{"formula": "V-Mn-Ir compound V3MnIr4", "sg": "Cmmm, #65", "xc": "DFT-r2SCAN", "remark": "metallic, and in good metals electrons carry most of the heat", "bulk over shear modulus": 2.03, "longitudinal sound speed [km/s]": 5.35, "transverse sound speed [km/s]": 2.92, "mean sound speed [km/s]": 3.25, "Debye temperature [K]": 404, "minimum lattice thermal conductivity [W/(m K)]": 1.1}
{"formula": "Ca-Y-Mg compound Ca5YMg4", "sg": "Pmmm, #47", "xc": "DFT-r2SCAN", "remark": "metallic, and in good metals electrons carry most of the heat", "bulk over shear modulus": 1.73, "longitudinal sound speed [km/s]": 4.90, "transverse sound speed [km/s]": 2.80, "mean sound speed [km/s]": 3.11, "Debye temperature [K]": 289, "minimum lattice thermal conductivity [W/(m K)]": 0.57}
{"formula": "HfTa2Fe3", "sg": "P4/mmm", "xc": "DFT-r2SCAN", "remark": "metallic, and in good metals electrons carry most of the heat", "bulk over shear modulus": 2.53, "longitudinal sound speed [km/s]": 4.65, "transverse sound speed [km/s]": 2.36, "mean sound speed [km/s]": 2.65, "Debye temperature [K]": 321, "minimum lattice thermal conductivity [W/(m K)]": 0.87}
{"formula": "yttrium ruthenium boride (YRu2B2)", "sg": "Fddd, #70", "xc": "DFT-r2SCAN", "remark": "metallic, and in good metals electrons carry most of the heat", "bulk over shear modulus": 3.21, "longitudinal sound speed [km/s]": 6.10, "transverse sound speed [km/s]": 2.86, "mean sound speed [km/s]": 3.22, "Debye temperature [K]": 395, "minimum lattice thermal conductivity [W/(m K)]": 1.1}
{"formula": "PrRh3B", "sg": "Pm-3m", "xc": "DFT-r2SCAN", "remark": "metallic, and in good metals electrons carry most of the heat", "bulk over shear modulus": 2.24, "longitudinal sound speed [km/s]": 5.39, "transverse sound speed [km/s]": 2.85, "mean sound speed [km/s]": 3.19, "Debye temperature [K]": 382, "minimum lattice thermal conductivity [W/(m K)]": 1.0}
{"formula": "yttrium silver sulfide (Y6AgS4)", "sg": "Cmcm, #63", "xc": "DFT-r2SCAN", "remark": "metallic, and in good metals electrons carry most of the heat", "bulk over shear modulus": 1.90, "longitudinal sound speed [km/s]": 5.33, "transverse sound speed [km/s]": 2.96, "mean sound speed [km/s]": 3.30, "Debye temperature [K]": 345, "minimum lattice thermal conductivity [W/(m K)]": 0.77}
{"formula": "copper phosphide (CuP10)", "sg": "P-1, #2", "xc": "r²SCAN+rVV10", "bulk over shear modulus": 1.34, "longitudinal sound speed [km/s]": 4.55, "transverse sound speed [km/s]": 2.78, "mean sound speed [km/s]": 3.07, "Debye temperature [K]": 335, "minimum lattice thermal conductivity [W/(m K)]": 0.76}
{"formula": "Nb-V-Ru compound NbVRu", "sg": "P4/nmm, #129", "xc": "DFT-r2SCAN", "remark": "metallic, and in good metals electrons carry most of the heat", "bulk over shear modulus": 4.09, "longitudinal sound speed [km/s]": 5.75, "transverse sound speed [km/s]": 2.47, "mean sound speed [km/s]": 2.79, "Debye temperature [K]": 337, "minimum lattice thermal conductivity [W/(m K)]": 0.98}
{"formula": "Cr-Ru compound Cr8Ru", "sg": "I4/mmm, #139", "xc": "DFT-r2SCAN", "remark": "metallic, and in good metals electrons carry most of the heat", "bulk over shear modulus": 1.10, "longitudinal sound speed [km/s]": 6.22, "transverse sound speed [km/s]": 3.99, "mean sound speed [km/s]": 4.38, "Debye temperature [K]": 555, "minimum lattice thermal conductivity [W/(m K)]": 1.4}
{"formula": "RbCO3", "sg": "C2/c, #15", "xc": "DFT-r2SCAN", "bulk over shear modulus": 3.08, "longitudinal sound speed [km/s]": 3.53, "transverse sound speed [km/s]": 1.68, "mean sound speed [km/s]": 1.89, "Debye temperature [K]": 226, "minimum lattice thermal conductivity [W/(m K)]": 0.62}
{"formula": "Ti-Nb-In compound Ti3NbIn2", "sg": "Cmmm, #65", "xc": "DFT-r2SCAN", "remark": "metallic, and in good metals electrons carry most of the heat", "bulk over shear modulus": 2.18, "longitudinal sound speed [km/s]": 5.19, "transverse sound speed [km/s]": 2.77, "mean sound speed [km/s]": 3.09, "Debye temperature [K]": 349, "minimum lattice thermal conductivity [W/(m K)]": 0.86}
{"formula": "gadolinium molybdenum oxide (Gd2Mo2O7)", "sg": "I41/a, #88", "xc": "r²SCAN+U", "bulk over shear modulus": 2.17, "longitudinal sound speed [km/s]": 6.53, "transverse sound speed [km/s]": 3.49, "mean sound speed [km/s]": 3.90, "Debye temperature [K]": 497, "minimum lattice thermal conductivity [W/(m K)]": 1.4}
{"formula": "C20H30N2O6P2", "sg": "P-1, #2", "xc": "r²SCAN+rVV10", "bulk over shear modulus": 2.49, "longitudinal sound speed [km/s]": 3.87, "transverse sound speed [km/s]": 1.98, "mean sound speed [km/s]": 2.22, "Debye temperature [K]": 317, "minimum lattice thermal conductivity [W/(m K)]": 1.0}
{"formula": "nickel aluminum phosphide (Ni7AlP2)", "sg": "I4/mmm, #139", "xc": "DFT-r2SCAN", "remark": "metallic, and in good metals electrons carry most of the heat", "bulk over shear modulus": 2.28, "longitudinal sound speed [km/s]": 6.64, "transverse sound speed [km/s]": 3.50, "mean sound speed [km/s]": 3.91, "Debye temperature [K]": 518, "minimum lattice thermal conductivity [W/(m K)]": 1.5}
{"formula": "Mg-Pd-Zn compound Mg7Pd2Zn2", "sg": "C2/m, #12", "xc": "DFT-r2SCAN", "remark": "metallic, and in good metals electrons carry most of the heat", "bulk over shear modulus": 1.81, "longitudinal sound speed [km/s]": 5.14, "transverse sound speed [km/s]": 2.90, "mean sound speed [km/s]": 3.22, "Debye temperature [K]": 365, "minimum lattice thermal conductivity [W/(m K)]": 0.88}
{"formula": "gold fluoride (AuF3)", "sg": "P6122, #178", "xc": "r²SCAN+rVV10", "bulk over shear modulus": 2.61, "longitudinal sound speed [km/s]": 2.59, "transverse sound speed [km/s]": 1.30, "mean sound speed [km/s]": 1.46, "Debye temperature [K]": 177, "minimum lattice thermal conductivity [W/(m K)]": 0.48}